Computed values

With r2SCAN+U, we obtain for FeCrIrO₆ (P-31c) (at 600 K) a κ_lat of 3.0 W/mK, a monoisotopic lattice thermal conductivity of 3.0 W/mK, a lattice thermal conductivity κL for 100 nm grains of 2.5 W/mK, a lattice component of thermal diffusivity of 0.79 mm²/s, a volumetric specific heat at constant volume of 3.73 MJ/(m³ K) and a heat-capacity-weighted anharmonic linewidth-to-frequency ratio in percent of 3.9.